DFT results

r2SCAN run on EuAg2 (Imma) finished: Drude plasma frequency = 3.92 eV, root-mean-square Fermi velocity = 5.70 ×10⁵ m/s, resistivity–mean free path product (ρλ) = 19.5 ×10⁻¹⁶ Ω m², lowest free-carrier plasma energy = 3.59 eV, maximum plasma frequency = 4.42 eV, best-axis ρλ = 15.5 ×10⁻¹⁶ Ω m²
r2SCAN+rVV10 run on Sr12As5N2 (C2/m) finished: Drude plasma frequency = 1.09 eV, root-mean-square Fermi velocity = 2.65 ×10⁵ m/s, resistivity–mean free path product (ρλ) = 127 ×10⁻¹⁶ Ω m², lowest free-carrier plasma energy = 1.01 eV, maximum plasma frequency = 1.15 eV, best-axis ρλ = 112 ×10⁻¹⁶ Ω m²
r2SCAN run on Sc6PdGa5 (Cmmm) finished: Drude plasma frequency = 2.71 eV, root-mean-square Fermi velocity = 3.00 ×10⁵ m/s, resistivity–mean free path product (ρλ) = 21.9 ×10⁻¹⁶ Ω m², lowest free-carrier plasma energy = 2.18 eV, maximum plasma frequency = 3.12 eV, best-axis ρλ = 15.8 ×10⁻¹⁶ Ω m²
r2SCAN run on Ca2ZnGe (P21/m) finished: Drude plasma frequency = 0.57 eV, root-mean-square Fermi velocity = 2.28 ×10⁵ m/s, resistivity–mean free path product (ρλ) = 405 ×10⁻¹⁶ Ω m², lowest free-carrier plasma energy = 0.32 eV, maximum plasma frequency = 0.74 eV, best-axis ρλ = 285 ×10⁻¹⁶ Ω m²
r2SCAN+rVV10 run on InSb-IV (Cmcm) finished: Drude plasma frequency = 6.04 eV, root-mean-square Fermi velocity = 11.0 ×10⁵ m/s, resistivity–mean free path product (ρλ) = 15.7 ×10⁻¹⁶ Ω m², lowest free-carrier plasma energy = 3.55 eV, maximum plasma frequency = 7.24 eV, best-axis ρλ = 10.8 ×10⁻¹⁶ Ω m²
r2SCAN run on Rh3SiB (P21/m) finished: Drude plasma frequency = 2.73 eV, root-mean-square Fermi velocity = 2.60 ×10⁵ m/s, resistivity–mean free path product (ρλ) = 18.3 ×10⁻¹⁶ Ω m², lowest free-carrier plasma energy = 2.49 eV, maximum plasma frequency = 2.89 eV, best-axis ρλ = 16.7 ×10⁻¹⁶ Ω m²
r2SCAN run on Sr3Tl2Pb (Cmmm) finished: Drude plasma frequency = 4.50 eV, root-mean-square Fermi velocity = 7.03 ×10⁵ m/s, resistivity–mean free path product (ρλ) = 18.3 ×10⁻¹⁶ Ω m², lowest free-carrier plasma energy = 3.93 eV, maximum plasma frequency = 5.27 eV, best-axis ρλ = 15.2 ×10⁻¹⁶ Ω m²
r2SCAN run on Sr2PdAl6 (P-3m1) finished: Drude plasma frequency = 4.16 eV, root-mean-square Fermi velocity = 5.76 ×10⁵ m/s, resistivity–mean free path product (ρλ) = 17.4 ×10⁻¹⁶ Ω m², lowest free-carrier plasma energy = 4.05 eV, maximum plasma frequency = 4.36 eV, best-axis ρλ = 15.8 ×10⁻¹⁶ Ω m²